Simulation summary

With SevenNet-l3i5 (machine-learned potential), we obtain for hexagonal Sc₆MnBi₂ (space group #189) a bulk modulus B of 62 GPa. Calculations on orthorhombic ErAu (space group #63) with r2SCAN yield an imaginary dielectric function ε2 (interband only) at 3 eV of 4.0 and an imaginary dielectric function ε2 (interband only) at 5 eV of 6.6.